First-principles data

Sc4Ir3Pd (P4/mmm, tetragonal) was studied in DFT (r2SCAN), where its states at the Fermi level per eV per atom of its element (Sc 3d) equals 0.25, its states at the Fermi level per eV per atom of its element (Ir 5d) equals 0.15 and its states at the Fermi level per eV per atom of its element (Pd 4d) equals 0.16.
SnIn2GeP4 (Fmm2) (+3% biaxial strain in the (001) plane, other dimensions held) was studied in DFT (r2SCAN), where its density of states within about 0.2 eV of the Fermi level equals 0.102 states/eV per atom, its energy relative to the unstrained cell equals 20.07 meV/atom and its mean in-plane stress, positive in tension equals 4.262 GPa.
Within r2SCAN+rVV10, Cs2Re2S5 (R-3c) is found to have an electron mass (in the ab plane) of 3.1 m_e and an electron mass (along c) of 2.4 m_e.
Within DFT (r2SCAN), the ScNi4Si (2 2 1) surface (Cmmm, orthorhombic) (non-spin-polarized) is found to have a work function of 4.2 eV.
FeAl2O4 (Imma, orthorhombic) was studied in r2SCAN+U, where its net magnetic moment equals 0.0 μB per atom.
Within r2SCAN+rVV10, CoN2F2 (P-3m1) is found to have a shear modulus of 8.4 GPa, a Young's modulus of 23.1 GPa, a Poisson ratio of 0.37, a density of 3.05 g/cm³, a hydrostatic bulk modulus of 21.0 GPa and a universal anisotropy index of 46.
Within r2SCAN+rVV10, La4ThSe4S4 (I-4, tetragonal) is found to have a bulk modulus of 62 GPa.
Within DFT (r2SCAN), Y2NiAu (P21/m) is found to have a nearest neighbours (Ni–Au) of 2.76 Å, a nearest neighbours (Y–Ni) of 2.90 Å and a nearest neighbours (Y–Au) of 2.95 Å.